Simulation summary

We ran r²SCAN+rVV10 on Rh2ZrTe3 [P21/m] and found that its unit cell volume is 295.8 Å³ and its number of atoms in the cell is 12.
We ran PET-OMat-S (machine-learned potential) on Li2CuGe [F-43m] and found that its cell volume (16 atoms) is 211.2 Å³.
When rhombohedral Al4CuCoW2 [R-3m, no. 166] is calculated with PBEsol, the volume of the conventional unit cell (hexagonal axes, 24 atoms) is 328.3 Å³.
We ran PBEsol on tetragonal CdMn2Si [P4/mmm, no. 123] and found that its unit cell volume is 53.30 Å³ and its number of formula units Z is 1.
When orthorhombic TcF4 [Cmce, no. 64] is calculated with r²SCAN+rVV10, the unit cell volume is 248.0 Å³ and the number of atoms in the cell is 20.
When TbAlSi2 [P-3m1] is calculated with r²SCAN, the cell volume V is 157.4 Å³ and the number of formula units Z is 2.
We ran r²SCAN on tetragonal MoFeBa2O6 [P4/mmm, no. 123] (remark: doubtful) and found that its unit-cell volume (10 atoms) is 132.1 Å³.
We ran PBEsol on hexagonal PtY [P6_3/mmc, no. 194] and found that its conventional cell volume is 91.46 Å³ and its number of atoms in the cell is 4.
When cubic TiO2 [Fm-3m, no. 225] is calculated with PET-OMat-S (machine-learned potential), the conventional cell volume (12 atoms) is 113.2 Å³.
We ran WC on tetragonal Al2InNP2 [I-4m2, no. 119] and found that its cell volume V (12 atoms) is 212.2 Å³.
We ran r²SCAN+rVV10 on Cs2AgHg2Br8 [C2/m] and found that its cell volume is 866.1 Å³ and its number of atoms in the cell is 26.
When LiIn2BiSe2 [I-4m2] is calculated with r²SCAN+SOC, the unit cell volume (12 atoms) is 361.7 Å³.
We ran r²SCAN+rVV10 on monoclinic CuNaSiS3 [Cc, no. 9] and found that its unit cell volume is 473.0 Å³ and its number of atoms in the cell is 24.
When Heusler InPd2Mn is calculated with HSE06, the unit-cell volume is 264.4 Å³ and the number of atoms in the cell is 16.
When ScIr2Co [C2/m] is calculated with r²SCAN, the unit cell volume is 116.9 Å³ and the number of atoms in the cell is 8.
When orthorhombic Nb3TaO8 [Cmmm, no. 65] is calculated with r²SCAN, the volume of the conventional unit cell is 283.7 Å³ and the number of formula units Z is 2.
We ran MACE-MPA-0 (machine-learned potential) on monoclinic IrMn2O4 [P2/m, no. 10] and found that its unit-cell volume (Z = 1) is 82.51 Å³.
We ran PBEsol on rhombohedral ordered RbCl0.5I0.5 [R-3m, no. 166] and found that its volume of the conventional unit cell (hexagonal axes) is 503.7 Å³ and its number of atoms in the cell is 12.
When rhombohedral Zn5Se2Te3 [R3m, no. 160] is calculated with MACE-MPA-0+D3(BJ) (machine-learned potential), the unit cell volume (hexagonal axes) is 787.3 Å³ and the number of formula units Z is 3.
We ran MACE-MPA-0 (machine-learned potential) on monoclinic V2CdMnO7 [C2, no. 5] and found that its volume of the unit cell is 312.9 Å³, its number of atoms in the cell is 22 and its volume per atom is 14.22 Å³.
We ran r²SCAN on La6PdAl2 [P-62m] and found that its unit cell volume is 274.5 Å³ and its number of atoms in the cell is 9.
When Ti2CoIrAs2 [P-4m2] is calculated with MS1, the unit cell volume (Z = 1) is 94.23 Å³ and the volume per atom is 15.71 Å³.
We ran r²SCAN on La2Y8HgN10 [I4/mmm] and found that its unit cell volume (42 atoms) is 685.9 Å³.
When LuSbO4 [I41/amd] is calculated with N12, the volume of the unit cell (Z = 4) is 335.5 Å³ and the volume per atom is 13.98 Å³.